DFT results

BiIn$_4$CaSb [Cm] | DFT-r2SCAN (remark: doubtful: it relaxed to a cell whose proportions differ from the given one's by over 8%) | conventional cell volume (14 atoms): 392.5 Å³
Au$_5$Ag$_6$Pt$_{19}$B$_4$ [P1] | DFT-r2SCAN | conventional cell volume (34 atoms): 514.8 Å³ | volume per atom: 15.14 Å³
Ta$_3$Zr$_6$Li$_2$C$_6$O$_6$ [C2/m] | DFT-r2SCAN | conventional cell volume (Z = 2): 551.1 Å³ | volume per atom: 11.98 Å³
SnZnLi [F-43m] | r²SCAN+rVV10 | conventional cell volume (12 atoms): 238.9 Å³
ordered CdS$_{0.4}$Te$_{0.6}$ [I-4m2] | LAK | conventional cell volume (20 atoms): 654.4 Å³
CuLaSO [R3m] | LDA+U | conventional cell volume (hexagonal axes): 258.3 Å³ | number of formula units Z: 3 | volume per atom: 21.53 Å³
Sn$_4$RuSr [I4/mcm] | DFT-r2SCAN | conventional cell volume (24 atoms): 642.7 Å³
MnBiSe2Br [Pnma] | DFT-r2SCAN (remark: not the ground state) | conventional cell volume: 526.8 Å³ | number of formula units Z: 4 | volume per atom: 26.34 Å³
SrS3 [Aea2] | DFT-PBEsol | conventional cell volume (16 atoms): 383.1 Å³
Ru$_5$Nb$_2$ [R-3m] | DFT-HSE06 | conventional cell volume (hexagonal axes, Z = 3): 305.1 Å³
Ti$_2$Mo$_2$CN$_3$ [Pmm2] | PET-MAD-S 1.6 (machine-learned potential) | conventional cell volume (8 atoms): 79.28 Å³
Cs$_3$OI [Pm-3m] | PET-MAD-S 1.6 (machine-learned potential) | conventional cell volume (5 atoms): 199.1 Å³
As$_3$PO$_4$F$_4$ [P1] | HSE06+D3(BJ) | conventional cell volume: 197.6 Å³ | number of formula units Z: 1
La$_4$H$_3$F$_9$ [Cm] | DFT-r2SCAN | conventional cell volume: 432.8 Å³ | number of formula units Z: 2
CdK$_2$SiTe$_4$ [I-42m] | DFT-PBEsol | conventional cell volume (16 atoms): 508.0 Å³ | volume per atom: 31.75 Å³
AuPdRhLa [Pmmm] | DFT-r2SCAN | conventional cell volume (4 atoms): 75.34 Å³
LaBr$_3$ [P6$_3$/mmc] | PBEsol+D3(BJ) | conventional cell volume (Z = 2): 218.6 Å³ | volume per atom: 27.33 Å³
PbLi$_2$Rb$_2$O$_4$ [C2/m] | DFT-PBEsol | conventional cell volume (Z = 2): 257.4 Å³
W$_4$VGe$_3$ [I4/mcm] | SevenNet-0 (machine-learned potential) | conventional cell volume: 481.8 Å³ | number of atoms in the cell: 32
ZnSrBa$_3$ [P2$_1$/m] | DFT-r2SCAN | conventional cell volume: 519.6 Å³ | number of atoms in the cell: 10
MnTaO3F3 [R3] | r²SCAN+U | conventional cell volume (hexagonal axes, Z = 3): 298.3 Å³
ScY2AlN4 [P2/m] | TM | conventional cell volume (8 atoms): 98.11 Å³ | volume per atom: 12.26 Å³
MoN [Pm-3m] | SCAN | conventional cell volume: 68.38 Å³ | number of atoms in the cell: 6
Al$_2$CS [P-3m1] | DFT-HSE06 | conventional cell volume (8 atoms): 133.0 Å³